Simulation summary

Calculations on S3SbSc (#11) with r2SCAN + SOC (remark: The undoped crystal's own electrons and holes change the coefficient by 10 μV/K or more up to 10¹⁸ per cm³ at 900 K, and the second set's often at heavier doping and lower temperature too. Those values hang on the gap, and on giving electrons and holes the same relaxation time. r2SCAN usually makes a gap too narrow. HSE06 gives these bands a gap of 1.31 eV) yield a thermoelectric power of the undoped crystal at 600 K with density-of-states scattering of 420 μV K⁻¹ and a thermoelectric power of the undoped crystal at 900 K with density-of-states scattering of 287 μV K⁻¹. Calculations on a H interstitial defect (H_i) in B2BeNa2O5 (#15) (at the chemical potential limit most favorable to the defect) with r2SCAN with HSE06 band edges yield a formation energy at the VBM for charge state +1 of -1.73 eV and a formation energy at the VBM for charge state -1 of 6.33 eV.